When Au3Sb [Pmmn] is calculated with DFT (r2SCAN), the partial DOS of Au 5d states at E_F per eV and Au atom is 0.10, the partial DOS of Sb 5s states at E_F per eV and Sb atom is 0.046 and the partial DOS of Sb 5p states at E_F per eV and Sb atom is 0.61. We ran DFT (r2SCAN) on In2Sc5Si [I4/mcm] and found that its partial DOS of Sc 3d states at E_F per eV and Sc atom is 1.12, its partial DOS of In 5s states at E_F per eV and In atom is 0.018, its partial DOS of In 5p states at E_F per eV and In atom is 0.32 and its partial DOS of Si 3p states at E_F per eV and Si atom is 0.11. We ran DFT (r2SCAN) on Ni2Au8Zn [C2/m] and found that its ρλ product along the least favorable axis is 13.4 ×10⁻¹⁶ Ω m². When TaNaI6 [C2/m] (-1% biaxial strain in the (010) plane) is calculated with mTASK, the calculated min. direct gap is 1.898 eV.